Calculated properties

Q: What does PBEsol give for orthorhombic Hf2MoIn (Cmmm)?
A: The cell volume V (8 atoms) is 155.6 Å³.

Task: estimate the SevenNet-l3i5 (machine-learned potential) result for rhombohedral Cd2Sn2C3 (R3m).
Answer: cell volume V (hexagonal axes) 356.3 Å³, number of formula units Z 3 and volume per atom 16.97 Å³

Task: estimate the r2SCAN result for NiSn2 (Fm-3m).
Answer: unit cell volume 240.8 Å³, number of formula units Z 4 and volume per atom 20.07 Å³

Task: estimate the vdW-DF3-opt1 result for WCuRu3 (Cm).
Answer: unit cell volume 136.1 Å³ and number of formula units Z 2